Computed values

BaIn2Te4 (I422, no. 97)
functional: HISS
computed E_g^dir: 2.227 eV

Cs2O13P3Sb3 (P-1, no. 2)
functional: r2SCAN meta-GGA
maximum phonon wavenumber: 1179 cm^-1
maximum ω_LO(Γ): 1179 cm^-1
mean phonon frequency: 414 cm^-1
first-moment Debye temperature: 794 K
largest frequency gap in the phonon band structure: 169 cm^-1
E_ZPE: 76.9 meV/atom

Hg13La3 (Amm2, no. 38)
functional: DFT (PBEsol)
average volume per atom: 24.7 Å3/atom

Hf3Rh4Y (R-3m, no. 166)
functional: r2SCAN meta-GGA
formation energy: -0.90 eV atom⁻¹